| crystal | symmetry | functional | result |
|---|---|---|---|
| vertical In2Se3-tet/GeS heterostructure of monolayers | - | HSE06 with r²SCAN's spin-orbit shift | calculated lower sheet's gap 2.38 eV; calculated upper sheet's gap 1.50 eV |
| CaZn(AsO4)(OH) | P212121 | HSE06 | lattice thermal conductivity in its best direction at 300 K by the Boltzmann equation in HSE06 1.49 W/(m K) |
| Hf2Fe3Co | P63/mmc | revTPSS | calculated band gap 0.0 eV |
| zinc molybdate (ZnMoO₄) | P2₁/c | r²SCAN | mean phonon frequency (Zn) 176 cm-1; mean phonon frequency (Mo) 293 cm-1; mean phonon frequency (O) 438 cm-1 |